Calculated properties

Crystal, Space group, Theory, Gravimetric heat capacity (T = 300 K) [kJ/(kg K)]
BeGeSb2, No. 122, r2SCAN+rVV10, 0.272